DFT results

In2Ag4La3 in #12 was studied in r2SCAN, where its modulus of elasticity in shear equals 18.8 GPa, its modulus of elasticity equals 51.0 GPa, its transverse contraction ratio equals 0.36, its D_calc equals 7.71 g/cm3, its bulk modulus equals 53.8 GPa and its elastic anisotropy index Aᵁ equals 1.0. AuThSi in #187 was studied in r2SCAN, where its modulus of elasticity in shear equals 65.8 GPa, its modulus of elasticity equals 169 GPa, its transverse contraction ratio equals 0.28, its D_calc equals 11.4 g/cm3, its bulk modulus equals 126 GPa and its elastic anisotropy index Aᵁ equals 0.13.